When CaMn2F6 (#136) is calculated with r2SCAN+U, the first-order pressure coefficient of the electronic gap is -24.9 meV/GPa, the calculated change in band gap per unit volumetric strain is 2.11 eV, the normalized volume derivative of the magnetic moment, (V/M)(dM/dV) is 0.06 and the bulk modulus −V(∂P/∂V) is 84.9 GPa.
When InSnMoO6 (#102) is calculated with r2SCAN+U, the first-order pressure coefficient of the electronic gap is 2.2 meV/GPa, the calculated change in band gap per unit volumetric strain is -0.46 eV, the calculated rate of change of the minimum vertical gap with the natural logarithm of volume is -0.42 eV, the normalized volume derivative of the magnetic moment, (V/M)(dM/dV) is 0.53 and the bulk modulus −V(∂P/∂V) is 210 GPa.
When PtSeS (#166) is calculated with r2SCAN+rVV10, the first-order pressure coefficient of the electronic gap is -229 meV/GPa, the calculated change in band gap per unit volumetric strain is 6.90 eV, the calculated rate of change of the minimum vertical gap with the natural logarithm of volume is 2.51 eV and the bulk modulus −V(∂P/∂V) is 30.1 GPa.
When LiAl2PN4 (#121) is calculated with DFT-r2SCAN, the first-order pressure coefficient of the electronic gap is 2.0 meV/GPa, the calculated change in band gap per unit volumetric strain is -0.38 eV, the calculated rate of change of the minimum vertical gap with the natural logarithm of volume is 0.64 eV and the bulk modulus −V(∂P/∂V) is 188 GPa.
When GaPO3S (#1) is calculated with DFT-r2SCAN, the first-order pressure coefficient of the electronic gap is 39.3 meV/GPa, the calculated change in band gap per unit volumetric strain is -1.07 eV, the calculated rate of change of the minimum vertical gap with the natural logarithm of volume is -2.71 eV and the bulk modulus −V(∂P/∂V) is 27.3 GPa.
When Cs3MgH5 (#140) is calculated with DFT-r2SCAN, the first-order pressure coefficient of the electronic gap is -127 meV/GPa, the calculated change in band gap per unit volumetric strain is 1.56 eV, the calculated rate of change of the minimum vertical gap with the natural logarithm of volume is 1.56 eV and the bulk modulus −V(∂P/∂V) is 12.3 GPa.
We ran r2SCAN+rVV10 on C5H5Cl2CuNO (P21/c) and found that its first-order pressure coefficient of the electronic gap is -96.0 meV/GPa, its calculated change in band gap per unit volumetric strain is 1.21 eV, its calculated rate of change of the minimum vertical gap with the natural logarithm of volume is 1.22 eV, its normalized volume derivative of the magnetic moment, (V/M)(dM/dV) is -0.35 and its bulk modulus −V(∂P/∂V) is 12.6 GPa.
We ran DFT-r2SCAN on Na4Ga3Ge3O12Br sodalite and found that its first-order pressure coefficient of the electronic gap is 82.1 meV/GPa, its calculated change in band gap per unit volumetric strain is -4.66 eV, its calculated rate of change of the minimum vertical gap with the natural logarithm of volume is -4.66 eV and its bulk modulus −V(∂P/∂V) is 56.7 GPa.
We ran r2SCAN+rVV10 on AgHgI2 (#2) and found that its first-order pressure coefficient of the electronic gap is -119 meV/GPa, its calculated change in band gap per unit volumetric strain is 1.85 eV, its calculated rate of change of the minimum vertical gap with the natural logarithm of volume is 1.28 eV and its bulk modulus −V(∂P/∂V) is 15.5 GPa.
We ran r2SCAN+rVV10 on C8H16Au2N8Pt (P-1) and found that its first-order pressure coefficient of the electronic gap is -258 meV/GPa, its calculated change in band gap per unit volumetric strain is 4.28 eV, its calculated rate of change of the minimum vertical gap with the natural logarithm of volume is 4.31 eV and its bulk modulus −V(∂P/∂V) is 16.6 GPa.
When InSnTe (R-3m) is calculated with r2SCAN+rVV10, the first-order pressure coefficient of the electronic gap is 31.4 meV/GPa, the calculated change in band gap per unit volumetric strain is -0.82 eV, the calculated rate of change of the minimum vertical gap with the natural logarithm of volume is -0.82 eV and the bulk modulus −V(∂P/∂V) is 26.1 GPa.
We ran r2SCAN+U on Zn2Fe3RhO8 (#166) and found that its first-order pressure coefficient of the electronic gap is -1.0 meV/GPa, its calculated change in band gap per unit volumetric strain is 0.20 eV, its calculated rate of change of the minimum vertical gap with the natural logarithm of volume is 0.22 eV, its normalized volume derivative of the magnetic moment, (V/M)(dM/dV) is 0.03 and its bulk modulus −V(∂P/∂V) is 189 GPa.
We ran DFT-r2SCAN on La2HfVN5 (Cmc21) and found that its first-order pressure coefficient of the electronic gap is -16.2 meV/GPa, its calculated change in band gap per unit volumetric strain is 2.18 eV, its calculated rate of change of the minimum vertical gap with the natural logarithm of volume is 3.10 eV and its bulk modulus −V(∂P/∂V) is 135 GPa.
We ran DFT-r2SCAN on post-aragonite strontium carbonate (#59) and found that its first-order pressure coefficient of the electronic gap is 6.1 meV/GPa, its calculated change in band gap per unit volumetric strain is -0.42 eV, its calculated rate of change of the minimum vertical gap with the natural logarithm of volume is -0.74 eV and its bulk modulus −V(∂P/∂V) is 67.9 GPa. When SrCO3 (strontianite (aragonite type), Pnma) is measured, the bulk modulus is 59 GPa (single crystal, 298 K, adiabatic, from single-crystal stiffnesses, Brillouin spectroscopy).
When Ba3ErRu2O9 (#194) is calculated with DFT-r2SCAN (remark: 4f levels left out; 4f moments left out), the first-order pressure coefficient of the electronic gap is 16.3 meV/GPa, the calculated change in band gap per unit volumetric strain is -2.18 eV, the normalized volume derivative of the magnetic moment, (V/M)(dM/dV) is 0.14 and the bulk modulus −V(∂P/∂V) is 134 GPa.
We ran r2SCAN+rVV10 on Ca2MgBi2 (#36) and found that its first-order pressure coefficient of the electronic gap is -259 meV/GPa, its calculated change in band gap per unit volumetric strain is 7.39 eV, its calculated rate of change of the minimum vertical gap with the natural logarithm of volume is 5.90 eV and its bulk modulus −V(∂P/∂V) is 28.6 GPa.
We ran r2SCAN+U on Ba2Cu2VF12 (#2) and found that its first-order pressure coefficient of the electronic gap is -53.0 meV/GPa, its calculated change in band gap per unit volumetric strain is 2.85 eV, its calculated rate of change of the minimum vertical gap with the natural logarithm of volume is 2.86 eV, its normalized volume derivative of the magnetic moment, (V/M)(dM/dV) is -0.16 and its bulk modulus −V(∂P/∂V) is 53.8 GPa.
We ran DFT-r2SCAN on BaPt2S3 (#92) and found that its first-order pressure coefficient of the electronic gap is 29.4 meV/GPa, its calculated change in band gap per unit volumetric strain is -2.11 eV, its calculated rate of change of the minimum vertical gap with the natural logarithm of volume is -1.98 eV and its bulk modulus −V(∂P/∂V) is 71.7 GPa.
When BaSbO2F (Cmcm) is calculated with DFT-r2SCAN, the first-order pressure coefficient of the electronic gap is -11.6 meV/GPa, the calculated change in band gap per unit volumetric strain is 0.62 eV, the calculated rate of change of the minimum vertical gap with the natural logarithm of volume is 0.67 eV and the bulk modulus −V(∂P/∂V) is 53.2 GPa.
When MgFeScO4 (Imma) is calculated with r2SCAN+U, the first-order pressure coefficient of the electronic gap is 7.3 meV/GPa, the calculated change in band gap per unit volumetric strain is -1.27 eV, the calculated rate of change of the minimum vertical gap with the natural logarithm of volume is -1.27 eV, the normalized volume derivative of the magnetic moment, (V/M)(dM/dV) is 0.04 and the bulk modulus −V(∂P/∂V) is 173 GPa.
When MgSc2Te4 (#227) is calculated with r2SCAN+rVV10, the first-order pressure coefficient of the electronic gap is -37.5 meV/GPa, the calculated change in band gap per unit volumetric strain is 1.84 eV, the calculated rate of change of the minimum vertical gap with the natural logarithm of volume is 1.84 eV and the bulk modulus −V(∂P/∂V) is 49.1 GPa.
When Sr3BCNCl2 (#62) is calculated with DFT-r2SCAN, the first-order pressure coefficient of the electronic gap is -22.1 meV/GPa, the calculated change in band gap per unit volumetric strain is 1.08 eV, the calculated rate of change of the minimum vertical gap with the natural logarithm of volume is 1.08 eV and the bulk modulus −V(∂P/∂V) is 48.7 GPa.
When Ag2MgCr2O8 (Amm2) is calculated with DFT-r2SCAN, the first-order pressure coefficient of the electronic gap is -57.9 meV/GPa, the calculated change in band gap per unit volumetric strain is 3.67 eV, the calculated rate of change of the minimum vertical gap with the natural logarithm of volume is 2.34 eV and the bulk modulus −V(∂P/∂V) is 63.5 GPa.
We ran r2SCAN+rVV10 on C9H12N2O2S (P21) and found that its first-order pressure coefficient of the electronic gap is -111 meV/GPa, its calculated change in band gap per unit volumetric strain is 1.38 eV, its calculated rate of change of the minimum vertical gap with the natural logarithm of volume is 0.98 eV and its bulk modulus −V(∂P/∂V) is 12.4 GPa.